Simulation summary

With r²SCAN+rVV10 with HSE06 band edges, we obtain for the F-43m ZnTe(110)/R-3c LaAlO₃(11-20) interface a valence-band edge of ZnTe above that of LaAlO₃ of 3.06 eV and a conduction-band edge of ZnTe above that of LaAlO₃ of -0.15 eV. Calculations on R-3m RbTmS2(0001) on P63mc CdS(10-10) with r²SCAN+rVV10 with HSE06 band edges (remark: 4f levels left out) yield a valence-band edge of RbTmS₂ above that of CdS of 2.21 eV and a conduction-band edge of RbTmS₂ above that of CdS of 3.20 eV. Calculations on the F-43m GaP(110)/I-42d AgAlS₂(110) interface with HSE (remark: this method missed its lab check) yield a valence-band edge of GaP above that of AgAlS₂ of 1.04 eV and a conduction-band edge of GaP above that of AgAlS₂ of 0.07 eV. With r²SCAN+rVV10 with HSE06 band edges, we obtain for the Fm-3m KCl(100)/Cmcm SnSe(010) interface a valence-band edge of KCl above that of SnSe of -3.02 eV and a conduction-band edge of KCl above that of SnSe of 3.09 eV. With r²SCAN+rVV10 with HSE06 band edges, we obtain for Fm-3m Rb2TeCl6(110) on Cmcm CaPtO3(110) a valence-band edge of Rb₂TeCl₆ above that of CaPtO₃ of -0.26 eV and a conduction-band edge of Rb₂TeCl₆ above that of CaPtO₃ of -0.29 eV. With r²SCAN+rVV10 with HSE06 band edges, we obtain for the P-3m1 CaCd₂As₂(0001)/F-43m GaAs(111)B interface a valence-band edge of CaCd₂As₂ above that of GaAs of 0.194 eV and a conduction-band edge of CaCd₂As₂ above that of GaAs of -0.206 eV. Calculations on the I-4 Cu₂ZnGeTe₄(001)/I4/mmm Ba₂SnO₄(001) interface with r²SCAN+rVV10 with HSE06 band edges yield a valence-band edge of Cu₂ZnGeTe₄ above that of Ba₂SnO₄ of 2.38 eV and a conduction-band edge of Cu₂ZnGeTe₄ above that of Ba₂SnO₄ of -1.65 eV. With r²SCAN+rVV10 with HSE06 band edges, we obtain for the Fm-3m Na₂Se(110)/Fm-3m Na₂O(110) interface a valence-band edge of Na₂Se above that of Na₂O of -0.168 eV and a conduction-band edge of Na₂Se above that of Na₂O of -0.812 eV. Calculations on the F-43m CuCl(110)/F-43m SiGe(110) interface, lattice match 2 with r²SCAN+rVV10 (remark: this method missed its lab check) yield a valence-band edge of CuCl above that of SiGe of 0.11 eV and a conduction-band edge of CuCl above that of SiGe of 0.33 eV. With r²SCAN+rVV10 with HSE06 band edges, we obtain for the Fd-3m Si(110)/Pnma Bi₂S₃(100) interface a valence-band edge of Si above that of Bi₂S₃ of 0.588 eV and a conduction-band edge of Si above that of Bi₂S₃ of 0.0776 eV. Calculations on the Fm-3m MgSe(100)/I-42d CuInS₂(110) interface with r²SCAN+rVV10 with HSE06 band edges yield a valence-band edge of MgSe above that of CuInS₂ of -0.699 eV and a conduction-band edge of MgSe above that of CuInS₂ of 0.650 eV. With r²SCAN+rVV10 with HSE06 band edges, we obtain for the F-43m ZnS(110)/Fm-3m Mg₂Ge(110) interface a valence-band edge of ZnS above that of Mg₂Ge of -2.15 eV and a conduction-band edge of ZnS above that of Mg₂Ge of 0.84 eV. With r²SCAN+rVV10 with dielectric-dependent hybrid r²SCAN band edges, we obtain for the F-43m CuCl(110)/F-43m GaP(110) interface (remark: not checked against measurements) a valence-band edge of CuCl above that of GaP of -0.55 eV and a conduction-band edge of CuCl above that of GaP of 0.19 eV. Calculations on the F-43m CdSe(110)/Fd-3m Gd₂Sn₂O₇(110) interface with r²SCAN+rVV10 with HSE06 band edges (remark: 4f levels left out) yield a valence-band edge of CdSe above that of Gd₂Sn₂O₇ of 1.34 eV and a conduction-band edge of CdSe above that of Gd₂Sn₂O₇ of -1.82 eV. Calculations on Fm-3m GeTe(100) on F-43m GaAs(100), fit 2 with r²SCAN+rVV10 with HSE06 band edges yield a valence-band edge of GeTe above that of GaAs of 0.0971 eV and a conduction-band edge of GeTe above that of GaAs of -0.927 eV. With r²SCAN+rVV10 with HSE06 band edges, we obtain for the Fd-3m Si(110)/Pm-3m BaSnO₃(100) interface, lattice match 2 a valence-band edge of Si above that of BaSnO₃ of 2.75 eV and a conduction-band edge of Si above that of BaSnO₃ of 1.28 eV. Calculations on Pm-3m KZnF3(110) on Pm-3m SrTiO3(110), fit 2 with r²SCAN+rVV10 with HSE06 band edges yield a valence-band edge of KZnF₃ above that of SrTiO₃ of -1.89 eV and a conduction-band edge of KZnF₃ above that of SrTiO₃ of 1.15 eV. Calculations on Fm-3m BaSe(100) on F-43m YPtSb(100) with r²SCAN+rVV10 with HSE06 band edges yield a valence-band edge of BaSe above that of YPtSb of -2.65 eV and a conduction-band edge of BaSe above that of YPtSb of -0.629 eV. With r²SCAN+rVV10 with HSE06 band edges, we obtain for P42/mmc PtS(100) on I4/mcm TlInTe2(110) a valence-band edge of PtS above that of TlInTe₂ of 0.16 eV and a conduction-band edge of PtS above that of TlInTe₂ of 0.81 eV. With r²SCAN+rVV10 with HSE06 band edges, we obtain for the F-43m BP(110)/Immm RbO(011) interface a valence-band edge of BP above that of RbO of -0.357 eV and a conduction-band edge of BP above that of RbO of -1.91 eV. With r²SCAN+rVV10 with HSE06 band edges, we obtain for the Pnma GdGaO₃(001)/I-42d CuGaSe₂(110) interface (remark: 4f levels left out) a valence-band edge of GdGaO₃ above that of CuGaSe₂ of -2.81 eV and a conduction-band edge of GdGaO₃ above that of CuGaSe₂ of 1.65 eV. Calculations on the I-42d CdSnAs₂(100)/C2/m Ga₂O₃(100) interface with r²SCAN+rVV10 with HSE06 band edges yield a valence-band edge of CdSnAs₂ above that of Ga₂O₃ of 2.56 eV and a conduction-band edge of CdSnAs₂ above that of Ga₂O₃ of -1.42 eV. With r²SCAN+rVV10 with HSE06 band edges, we obtain for the P4₂/nmc ZrO₂(001)/Fm-3m PbTe(100) interface a valence-band edge of ZrO₂ above that of PbTe of -3.80 eV. With r²SCAN+rVV10 with HSE06 band edges, we obtain for the I-42d AgAlSe₂(101)/R-3m SrCN₂(01-12) interface a valence-band edge of AgAlSe₂ above that of SrCN₂ of 0.978 eV and a conduction-band edge of AgAlSe₂ above that of SrCN₂ of -1.12 eV. Calculations on Fm-3m RbBr(110) on F-43m ZnTe(110) with r²SCAN+rVV10 with HSE06 band edges yield a valence-band edge of RbBr above that of ZnTe of -2.14 eV and a conduction-band edge of RbBr above that of ZnTe of 1.19 eV. Calculations on Fdd2 Ba3P4(010) on P-3m1 MgCl2(0001) with r²SCAN+rVV10 with HSE06 band edges yield a valence-band edge of Ba₃P₄ above that of MgCl₂ of 5.78 eV and a conduction-band edge of Ba₃P₄ above that of MgCl₂ of -0.15 eV. Calculations on the I-42d ZnGeAs₂(110)/I-42d ZnSnAs₂(110) interface with HSE (remark: not checked against measurements) yield a valence-band edge of ZnGeAs₂ above that of ZnSnAs₂ of -0.01 eV and a conduction-band edge of ZnGeAs₂ above that of ZnSnAs₂ of 0.37 eV. Calculations on Fm-3m Li2Te(110) on F-43m ScAuSn(110) with r²SCAN+rVV10 with HSE06 band edges yield a valence-band edge of Li₂Te above that of ScAuSn of -2.30 eV and a conduction-band edge of Li₂Te above that of ScAuSn of 0.467 eV. With HSE, we obtain for the F-43m GaSb(110)/P-4m2 InGaAs₂(100) [zincblende (110)] interface (remark: not checked against measurements) a valence-band edge of GaSb above that of InGaAs₂ of 0.60 eV and a conduction-band edge of GaSb above that of InGaAs₂ of 0.66 eV. With r²SCAN+rVV10 with HSE06 band edges, we obtain for F-43m CdS(110) on Fd-3m Ge(110), fit 3 (remark: this method missed its lab check) a valence-band edge of CdS above that of Ge of -2.14 eV and a conduction-band edge of CdS above that of Ge of -0.70 eV. Experimentally, the interface of Ge with CdS has a valence band offset of 1.75 eV (in size, amorphous Ge on cleaved CdS, photoemission) and a conduction band offset of 0 eV (in size, amorphous Ge on cleaved CdS, photoemission). Calculations on P-4m2 InGaP2(112) [zincblende (110)] on Fd-3m Ge(110), fit 2 with r²SCAN+rVV10 with dielectric-dependent hybrid r²SCAN band edges (remark: not checked against measurements) yield a valence-band edge of InGaP₂ above that of Ge of -0.95 eV and a conduction-band edge of InGaP₂ above that of Ge of 0.33 eV. With r²SCAN+rVV10 with HSE06 band edges, we obtain for P63/mmc MoSe2(0001) on Fm-3m K2Te(111) a valence-band edge of MoSe₂ above that of K₂Te of -0.60 eV and a conduction-band edge of MoSe₂ above that of K₂Te of -1.98 eV.